Calculated properties

formula  space group  functional  r²SCAN bandgap excluding SOC [eV]
monoclinic YPSe₄  P2₁/c, No. 14  r2SCAN  1.53
triclinic C₂₀H₂₃N₃O₆S₂  P1, No. 1  r2SCAN  0.87
monoclinic AuSb(PO₄)₂  C2/m, No. 12  r2SCAN  1.98
Bi2Cu2ZrO4S2  I4/mmm  r2SCAN  0.68
monoclinic AgInF₄  P2₁/c, No. 14  r2SCAN  1.21
rhombohedral CsTl₂InF₆  R3̄m, No. 166  r2SCAN  4.95
trigonal Ba₂CaH₆  P3̄m1, No. 164  r2SCAN  2.58
monoclinic Ag₃PS₃  C2/c, No. 15  r2SCAN  1.83
triclinic C₂₈H₂₈Cl₂Sn₂  P1̄, No. 2  r2SCAN  4.15
monoclinic BaSc₂F₈  C2/m, No. 12  r2SCAN  6.20
orthorhombic Al₂SeO₆  Pnnm, No. 58  r2SCAN  3.47